Simulation summary

Sb2F5 (space group Cmmm, No. 65)
functional: r²SCAN+rVV10
total spin moment: 0.00 μB per formula unit

NaNdTa2O6 (space group Fm-3m, No. 225)
functional: PBEsol
remark: another spin order may be lower
total spin moment: 3.64 μB per formula unit

Ta3Fe2Si (space group Pc, No. 7)
functional: r2SCAN
total spin moment: 0.00 μB per formula unit

Lu2Ti2N3 (space group R-3m, No. 166)
functional: r2SCAN
total spin moment: 0.00 μB per formula unit